Simulation summary

formula  symmetry  theory  remark  result
Co$_2$Ge$_3$O$_{12}$Sb  P2$_1$, #4  r2SCAN+U  -  unit cell volume 337.0 Å³; number of atoms in the cell 36
Co2NiGe3  C2/m  r²SCAN  -  cell volume V (Z = 8) 627.4 Å³
LuSbSc  I4/mmm, #139  r²SCAN  -  volume of the unit cell 293.9 Å³; number of atoms in the cell 12; volume per atom 24.49 Å³
Ge$_4$Ni$_3$Pt$_2$  P3m1, #156  HSE  -  volume of the conventional unit cell (Z = 1) 131.4 Å³
GaSiTi$_6$  Pm-3, #200  HISS  -  volume of the unit cell 126.2 Å³; number of atoms in the cell 8
Y4InGa3Se2  Pm  GGA-PBEsol  -  unit cell volume 222.9 Å³; number of formula units Z 1; volume per atom 22.29 Å³
AlIn$_2$PdRh$_2$Zr$_3$  Amm2, #38  MS-B86bl  -  unit-cell volume (Z = 2) 332.8 Å³
As$_{12}$Cd$_7$NiP$_4$Si$_8$  P1, #1  B3LYP  -  cell volume (32 atoms) 761.0 Å³; volume per atom 23.78 Å³
Li2Nb3Ga7O2  Pmma  r²SCAN  -  volume of the conventional unit cell 388.6 Å³; number of atoms in the cell 28
As$_2$Mn  Pnnm, #58  PET-OMat-S (machine-learned potential)  -  volume of the conventional unit cell (6 atoms) 94.84 Å³
Ag$_2$LaMg$_2$  I4/mmm, #139  GGA-PBEsol  -  cell volume V 231.5 Å³; number of formula units Z 2; volume per atom 23.15 Å³
RbYOS  Pmm2  GGA-PBEsol  -  cell volume (Z = 1) 110.6 Å³; volume per atom 27.64 Å³
Al$_3$Ir$_2$RhZr$_3$  P-62m, #189  r²SCAN  -  conventional cell volume 155.3 Å³; number of atoms in the cell 9
Ga$_2$Gd  I4$_1$/amd, #141  r²SCAN  -  volume of the conventional unit cell (12 atoms) 255.2 Å³
ordered GeS$_{0.5}$Se$_{0.5}$  R-3m, #166  rev-vdW-DF2  -  conventional cell volume (hexagonal axes, 24 atoms) 520.8 Å³
Co$_3$Mn$_2$Pd  P3m1, #156  GGA-PBEsol  -  cell volume V (6 atoms) 67.14 Å³
AgScSn  P-6m2, #187  vdW-DF2  -  conventional cell volume (3 atoms) 69.10 Å³
ClTeV  C2/m, #12  HSE06+D3(BJ)  -  volume of the unit cell (Z = 4) 242.0 Å³
Al$_2$Cu$_2$IrPt  Fmm2, #42  optB88-vdW  -  unit cell volume (24 atoms) 361.5 Å³; volume per atom 15.06 Å³
Cu$_3$(PO$_4$)$_2$·H$_2$O  C2/c, #15  r2SCAN+U  -  unit cell volume 1300 Å³; number of atoms in the cell 128; volume per atom 10.16 Å³
Ag$_3$NaS$_4$Ti  P-43m, #215  r²SCAN  doubtful: two programs disagree under PBEsol  unit cell volume (Z = 1) 217.7 Å³
TiCo4Al3  I4/mmm  r²SCAN  -  cell volume V (16 atoms) 187.7 Å³
K2HfI2Br4  I4/mmm  r2SCAN+rVV10  -  volume of the unit cell (18 atoms) 631.4 Å³
Cu$_2$O  Fm-3m, #225  GGA-PBE  -  cell volume (Z = 4) 138.4 Å³
scheelite-type AgO$_4$Re  -  WC  -  cell volume V (24 atoms) 325.1 Å³
O$_6$Ta$_2$Zn  Imm2, #44  r2SCAN+rVV10  -  unit cell volume 215.1 Å³; number of atoms in the cell 18; volume per atom 11.95 Å³
N$_7$SrZr$_5$  Cmcm, #63  r²SCAN  -  conventional cell volume 688.5 Å³; number of atoms in the cell 52
BaCuBi  P63/mmc  r2SCAN+rVV10  -  cell volume V (Z = 2) 181.5 Å³; volume per atom 30.25 Å³
AuC$_2$Ca  Amm2, #38  vdW-DF3-opt1  -  unit cell volume 116.9 Å³; number of atoms in the cell 8
Cr$_5$Mo$_3$  P4/mmm, #123  r²SCAN  -  cell volume (Z = 1) 104.2 Å³
Ag$_2$S$_2$Sr  P-3m1, #164  HSE  -  cell volume 112.2 Å³; number of atoms in the cell 5
AlSc$_2$Se$_4$Si  P-3m1, #164  HSE  -  volume of the unit cell 413.8 Å³; number of atoms in the cell 16; volume per atom 25.86 Å³